DFT results

| formula | symmetry | theory | result |
|---|---|---|---|
| bixbyite-type bismuth(III) oxide | - | r2SCAN+rVV10 | unit-cell volume (Z = 16) 1358 Å³; volume per atom 16.98 Å³ |
| PbCdSTe | Cm | DFT-PBEsol | unit cell volume 419.0 Å³; number of formula units Z 4 |
| ordered Cd0.5Zn0.5Te | P-4m2, No. 115 | hybrid DFT (HSE06) | unit cell volume 256.6 Å³; number of atoms in the cell 8; volume per atom 32.08 Å³ |
| aluminum | - | DFT (r2SCAN) | volume of the conventional unit cell 63.57 Å³; number of atoms in the cell 4 |
| wurtzite AlP | P63mc | PET-OMat-S (machine-learned potential) | unit cell volume 83.54 Å³; number of formula units Z 2 |
| BiSb3Se6 | R3m, No. 160 | PBE+D3(BJ) | volume of the unit cell (hexagonal axes) 801.2 Å³; number of formula units Z 3; volume per atom 26.71 Å³ |
| TiTaNb2Ru4 | Amm2, No. 38 | MACE-MPA-0 (machine-learned potential) | unit cell volume (Z = 2) 252.3 Å³ |
| Pt2CoAl | P4/mmm, No. 123 | DFT (r2SCAN) | unit cell volume 55.20 Å³; number of atoms in the cell 4; volume per atom 13.80 Å³ |
| Gd3GaO6 | Cmc21, No. 36 | DFT (r2SCAN) | cell volume V (Z = 4) 554.4 Å³ |
| Ru4Ni3PdP4 | P-43m, No. 215 | SevenNet-0 (machine-learned potential) | unit cell volume 164.1 Å³; number of atoms in the cell 12 |
| Ca7Bi3O2 | I4/mmm | MS-PBEl | cell volume (24 atoms) 633.5 Å³ |
| IrNi3Si8 | P4/mmm | DFT-PBE | unit-cell volume (12 atoms) 167.1 Å³ |
| WMnFeAl | F-43m, No. 216 | MACE-MPA-0 (machine-learned potential) | unit cell volume 203.6 Å³; number of atoms in the cell 16 |
| ZnAl3 | Pm-3m, No. 221 | DFT (r2SCAN) | cell volume V 62.72 Å³; number of atoms in the cell 4 |
| bismuth oxyselenide | I4/mmm, No. 139 | MACE-MPA-0 (machine-learned potential) | unit-cell volume 190.6 Å³; number of atoms in the cell 10 |
| monoclinic Pt3Si | - | CHGNet 0.3.0 (machine-learned potential) | unit cell volume 244.5 Å³; number of formula units Z 4 |
| Sr5Mn4O10(CO3) | Pm, No. 6 | r2SCAN+U | cell volume 293.9 Å³; number of atoms in the cell 23 |
| Cd4MgHgSe5Te | Cm, No. 8 | PET-OMat-S (machine-learned potential) | cell volume (24 atoms) 735.5 Å³ |
| NaLaNb4O12 | I4/mmm, No. 139 | DFT (r2SCAN) | unit-cell volume 488.5 Å³; number of formula units Z 2; volume per atom 13.57 Å³ |
| Fe3Co3Pd4 | P3m1 | MACE-MPA-0 (machine-learned potential) | unit-cell volume (Z = 1) 133.5 Å³; volume per atom 13.35 Å³ |
| Li3Zr3PdPt2Ga3 | Imm2, No. 44 | PET-OMat-S+D3(BJ) (machine-learned potential) | volume of the unit cell (Z = 2) 367.7 Å³ |
| V2Co | I4/mcm | DFT-PBEsol | unit cell volume (Z = 4) 146.4 Å³ |
| HfTiO4 | P-421m | PET-OMat-S (machine-learned potential) | unit cell volume 140.3 Å³; number of atoms in the cell 12; volume per atom 11.69 Å³ |
| Ti2W2Co2NiPt | Cmmm, No. 65 | DFT-PBEsol | unit-cell volume 211.8 Å³; number of formula units Z 2 |
| PbZnTe2 | P3m1, No. 156 | hybrid DFT (HSE06) | volume of the conventional unit cell 293.9 Å³; number of atoms in the cell 8 |
| ZnCr5S8 | I-4m2, No. 119 | DFT (r2SCAN) | cell volume (28 atoms) 504.3 Å³; volume per atom 18.01 Å³ |
| MnInWO6 | P42nm, No. 102 | r2SCAN+U | volume of the conventional unit cell 208.8 Å³; number of formula units Z 2 |
| Na2PbGeTe2Se2 | Fmm2 | DFT (r2SCAN) | unit-cell volume (Z = 4) 912.7 Å³ |
| Pd2CrO5 | C2/m, No. 12 | DFT (r2SCAN) | cell volume 487.7 Å³; number of atoms in the cell 32 |
| Be2Zn3S5 | R3m, No. 160 | r2SCAN+D4 | cell volume (hexagonal axes) 519.7 Å³; number of atoms in the cell 30 |
| BaBi2O6 | P-31m, No. 162 | DFT (LDA) | unit cell volume 155.0 Å³; number of formula units Z 1 |
| Ir6NiRu | Cmmm, No. 65 | DFT-PBEsol | volume of the conventional unit cell 217.5 Å³; number of atoms in the cell 16; volume per atom 13.59 Å³ |